Calculated properties

formula; symmetry; case; theory; Sn Mössbauer isomer shift with respect to CaSnO3 or SnO2 [mm/s]; Sn Mössbauer ΔEQ [mm/s]; Vzz at the Sn nucleus [×10²¹ V/m²]; ηQ(Sn)
Nb4SnC2Bi; P-6m2, no. 187; Sn-119 Mossbauer data; r²SCAN; 1.98; 2.17; -26.2; 0.00
SrSnP; P4/nmm; 119Sn Mössbauer spectrum; r²SCAN+rVV10; 2.31; 1.63; -19.6; 0.00
Sc4GaSnO; Cmcm, no. 63; Sn-119 Mossbauer data; r²SCAN; 1.75; 0.29; -3.53; 0.05
Pt9Sn2Bi; P4/mmm; 119Sn Mössbauer spectrum; r²SCAN; 1.36; 0.14; -1.64; 0.00